First-principles data

- InSbTe4 [C2/m]: PET-OMAD-S (machine-learned potential) volume of the unit cell 359.3 Å³, number of formula units Z 2
- CdO [Fm-3m]: BLYP unit cell volume 113.4 Å³, number of atoms in the cell 8
- Cr2MgSrO8 [P-3m1]: DFT-r2SCAN unit-cell volume (Z = 1) 173.9 Å³
- Cu2NiBa [R-3m]: r2SCAN+rVV10 unit cell volume (hexagonal axes, Z = 3) 242.5 Å³, volume per atom 20.21 Å³
- BaRuO4 [I41/a]: DFT-PBEsol (remark: not the ground state) unit cell volume (24 atoms) 392.8 Å³
- B4C [Cm]: optB86b-vdW cell volume V 217.8 Å³, number of formula units Z 6
- MnMg3O4 [I4/mmm]: SevenNet-0 (machine-learned potential) (remark: not the ground state) volume of the conventional unit cell 162.7 Å³, number of atoms in the cell 16
- CdLi2GeS4 [Pmn21]: DFT-HSE06 conventional cell volume 341.4 Å³, number of atoms in the cell 16
- 2H-VTe2: r2SCAN+D3(BJ) cell volume V 155.5 Å³, number of atoms in the cell 6
- full-Heusler AlRu2Ta: DFT-PBEsol unit cell volume 229.4 Å³, number of atoms in the cell 16
- NaYIr5Au5 [Cmm2]: PET-MAD-S 1.6 (machine-learned potential) cell volume V 448.0 Å³, number of formula units Z 2
- PtPd4La [Cmmm]: DFT-r2SCAN unit cell volume 221.4 Å³, number of formula units Z 2, volume per atom 18.45 Å³
- SnTiBa2O6 [Fm-3m]: DFT-PBE unit cell volume (40 atoms) 555.2 Å³
- PdPt [I41/amd]: WC unit cell volume (8 atoms) 118.5 Å³
- ZnCd2MgSe4 [P3m1]: SevenNet-0+D3(BJ) (machine-learned potential) unit cell volume 211.7 Å³, number of atoms in the cell 8
- Au3Sr [R-3m]: vdW-DF-cx cell volume (hexagonal axes) 283.0 Å³, number of formula units Z 3
- Sn2Ge7CSi2 [P1]: DFT-r2SCAN volume of the conventional unit cell 262.3 Å³, number of atoms in the cell 12
- Al4Pt2Co [R-3m]: DFT-HSE06 volume of the conventional unit cell (hexagonal axes) 304.5 Å³, number of atoms in the cell 21
- NbPtIr4 [F-43m]: PET-OMat-S (machine-learned potential) unit cell volume 385.9 Å³, number of atoms in the cell 24
- ZrHf3O8 [Cmmm]: DFT-PBEsol volume of the conventional unit cell 254.8 Å³, number of formula units Z 2
- CoBaF5 [C2/m]: r2SCAN+U cell volume V (Z = 2) 192.5 Å³
- LiYNi2As2 [P-3m1]: DFT-r2SCAN conventional cell volume (6 atoms) 91.44 Å³, volume per atom 15.24 Å³
- In2PdBa3 [Pnma]: DFT-r2SCAN cell volume V 928.6 Å³, number of atoms in the cell 24
- Nb3Al5O12 [Cmcm]: r2SCAN+rVV10 unit cell volume (80 atoms) 797.6 Å³